First-principles data

Task: estimate the PBEsol result for ScTi6Ta (space group P-6m2, #187).
Answer: cell volume 139.9 Å³ and number of atoms in the cell 8

Task: estimate the rVV10 result for C13H9BrN2O2Te (space group P21/c, #14).
Answer: cell volume 1231 Å³ and number of atoms in the cell 112

Q: What does r2SCAN+U+rVV10 give for Ni3SnO5 (space group C2, #5)?
A: The cell volume is 567.5 Å³ and the number of atoms in the cell is 54.

Task: estimate the PBEsol result for CSi2O6 (space group C222).
Answer: cell volume 208.8 Å³ and number of formula units Z 2

Q: What does PBEsol give for Ge3Sn2Te5 (space group C2/m, #12)?
A: The cell volume is 557.3 Å³ and the number of formula units Z is 2.

Task: estimate the HSE06 result for Ra4AcThMo2O12 (space group Pm).
Answer: cell volume (Z = 2) 682.8 Å³ and volume per atom 17.07 Å³

Q: What does r2SCAN give for copper zinc silicon selenide (space group I-42m, #121)?
A: The cell volume (16 atoms) is 337.9 Å³.

Task: estimate the r2SCAN+rVV10 result for Rb6MoP4 (space group P63mc).
Answer: cell volume (22 atoms) 762.7 Å³ and volume per atom 34.67 Å³

Task: estimate the PBEsol result for BiVO2(SeO3)2 (space group P21/c).
Answer: cell volume 1313 Å³ and number of formula units Z 8

Task: estimate the PBEsol result for Rh5CoAl6 (space group Cmmm, #65).
Answer: cell volume 308.4 Å³ and number of formula units Z 2

Q: What does r2SCAN+U give for K2MgFeCl6 (space group C2/m, #12)?
A: The cell volume is 481.2 Å³ and the number of formula units Z is 2.

Task: estimate the r2SCAN result for ZrTiSi2 (space group P21/m, #11).
Answer: cell volume (8 atoms) 130.3 Å³